r²SCAN+rVV10 run on AgSn5Sb4 (I4/mmm) (remark: metallic, and in good metals electrons carry most of the heat) finished: bulk over shear modulus = 2.92, longitudinal sound speed = 3.46 km/s, transverse sound speed = 1.68 km/s, mean sound speed = 1.88 km/s, Debye temperature = 186 K, minimum lattice thermal conductivity = 0.42 W/(m K)
r2SCAN run on Nb3O24Sc11 (P1) finished: bulk over shear modulus = 2.36, longitudinal sound speed = 8.00 km/s, transverse sound speed = 4.17 km/s, mean sound speed = 4.66 km/s, Debye temperature = 618 K, minimum lattice thermal conductivity = 1.8 W/(m K)
r2SCAN run on MnRuZn2 (I4/mmm) (remark: metallic, and in good metals electrons carry most of the heat) finished: bulk over shear modulus = 2.45, longitudinal sound speed = 5.13 km/s, transverse sound speed = 2.64 km/s, mean sound speed = 2.95 km/s, Debye temperature = 368 K, minimum lattice thermal conductivity = 1.0 W/(m K)
r²SCAN+rVV10 run on Y6NiSb2 (P-62m) (remark: metallic, and in good metals electrons carry most of the heat) finished: bulk over shear modulus = 1.66, longitudinal sound speed = 4.55 km/s, transverse sound speed = 2.63 km/s, mean sound speed = 2.92 km/s, Debye temperature = 291 K, minimum lattice thermal conductivity = 0.61 W/(m K)